Calculated properties

orthorhombic strontium calcium cobalt fluoride (SrCaCoF7) [No. 62], (1 0 0) facet, outermost layer F, subsurface CaF4 by r2SCAN+U → surface relaxation Δz of the outer F atoms (relative to the slab center, outward positive) 0.18 angstrom
Li2CrCl4 [C2/c] by r2SCAN+U → average on-site force constant of Li 32 N/m, average on-site force constant of Cr 129 N/m, average on-site force constant of Cl 66 N/m
rhombohedral Ag3FS [No. 146] by r2SCAN+SOC (remark: The undoped crystal's own electrons and holes change the coefficient by 10 μV/K or more up to 10¹⁸ per cm³ at 600 K and up to 10¹⁹ at 900 K, and the second set's often at heavier doping and lower temperature too. Those values, of which some even have their sign reversed, hang on the gap, and on giving electrons and holes the same relaxation time. r2SCAN usually makes a gap too narrow. HSE06 gives these bands a gap of 1.43 eV) → carrier concentration n = p in the undoped material at 600 K 1.2e+17 per cm³, carrier concentration n = p in the undoped material at 900 K 2e+18 per cm³
ScZrZnGa [F-43m] by DFT (r2SCAN) → interband ε2 at 3 eV 14, interband ε2 at 5 eV 6.0
CuCNS [P63mc] by PET-OMat-S (machine-learned potential) → lowest optical phonon frequency at Γ (imaginary shown as negative) 40.16 cm^-1, average lattice thermal conductivity at room temperature 3.225 W m-1 K-1, phonon thermal conductivity perpendicular to the c-axis at room temperature 2.901 W m-1 K-1, κL along the c axis at room temperature 3.871 W m-1 K-1, direction-averaged lattice contribution to the thermal conductivity at room temperature with every element isotopically pure 3.233 W m-1 K-1
MgCdO2 [Cm], In on Cd's site, site 2a at 0.51 0 0.51, in the growth that favours it most by r2SCAN with HSE06 band edges → energy of defect formation with the Fermi level at the gap centre -1.07 eV
tetragonal intermetallic CaScTiPt2 [No. 119] by hybrid DFT (HSE06) → cell volume per atom 21.2 A^3/atom
tetragonal intermetallic Ti2Pd3Ag [No. 123], (1 0 1) facet, thickness t = 11.0 Å by DFT (r2SCAN) → work function Φ 4.18 eV
TlBiPo2 [R-3m] by r2SCAN+rVV10 (remark: may be too low, without LO-TO splitting) → largest phonon frequency in the Brillouin zone 114 cm^-1
cubic intermetallic MnIn [No. 221] by DFT (PBEsol) (remark: not the ground state) → electronic density of states near the Fermi level (within about 0.4 eV) 1.135 states/eV per atom, highest Γ-point phonon frequency of the simulation cell 188.2 cm^-1, highest spin moment of any atom 3.435 Bohr magnetons
Hf2TaNbC4 [Pmm2] by MACE-MPA-0 (machine-learned potential) → lowest optical phonon frequency at Γ (imaginary shown as negative) 111.5 cm^-1
monoclinic BIT, substitutional Cl impurity at the O site, lattice site 2a (0.22 0.3 0.19), growth environment most favourable for its incorporation by r2SCAN with HSE06 band edges (remark: further charges may be stable) → formation energy at the VBM for charge state +1 -0.83 eV, formation energy at the VBM for charge state 0 2.43 eV
monoclinic intermetallic Fe4PtPd3 [No. 12] by DFT (r2SCAN) → net magnetic moment μ 1.73 μB per atom
amorphous Al0.46Hf0.32Si0.22O1.77 by r2SCAN+rVV10 (remark: a learned potential made the glass) → average Z*(Al) 2.88 e, average Z*(Hf) 4.54 e, average Z*(O) -2.00 e, average Z*(Si) 3.39 e
cubic intermetallic W3Au [No. 223] by MS1 → electronic density of states near the Fermi level (within about 0.4 eV) 0.667 states/eV per atom
cubic strontium difluoride [No. 225] by dielectric-dependent hybrid r2SCAN → theoretical band gap Eg with spin–orbit coupling (SOC) 12.4 eV
monoclinic intermetallic MgInSn [No. 10] by DFT (r2SCAN) → spectral position of the reflectivity minimum 420 nm, reflectance at the local minimum of the reflection spectrum 76 %
orthorhombic cadmium protactinium plutonium oxide (Cd2PaPuO8) [No. 65] by r2SCAN shifted to the HSE06 gap → theoretical absorption onset relative to the band gap 0.22 eV, E_onset (direct absorption, α = 10/μm) 3.19 eV, α at 589 nm (direct transitions only) 0.00 per μm, theoretical maximum power conversion efficiency of a 0.5 μm thick solar cell from direct absorption 7.7 %
monoclinic chromium niobium sulfide (CrNbS4) [No. 10] by r2SCAN+rVV10 → D(EF) 0.12 per eV per atom
trigonal actinium chromium plutonium oxide (AcCrPuO6) [No. 163] by DFT (r2SCAN) → E_hull 164 meV/atom, atomization energy per atom 5.98 eV atom⁻¹, crystallographic density Dx 7.72 g/cm³, formation energy with SOC -2.983 eV atom⁻¹
hexagonal indium(II) sulfide [No. 194], at 600 kelvin by r2SCAN+rVV10 → κph ∥ a 6.5 W m-1 K-1, κL,b 6.5 W m-1 K-1, lattice thermal conductivity κl in the c direction 1.0 W m-1 K-1
C4H4AgF4N2NbO [Cmce] by r2SCAN+rVV10 → conduction-band effective mass 1.70 mₑ
Ag2SeO3 [P21/c] by DFT (r2SCAN) → E_hull 0.0 meV/atom, atomization energy per atom 3.36 eV atom⁻¹, crystallographic density Dx 6.53 g/cm³ [lab value: density = 5.93 g/cm³ (298 K)]
Zr6O [P-31m] by DFT (r2SCAN) → λe-ph 0.40, relative contribution of the three lowest phonon branches to λ 27 %, superconducting transition temperature 0.30 K, Tc^aniso 0.32 K, McMillan Tc 0.35 K, superconducting transition temperature from the Allen–Dynes formula 0.35 K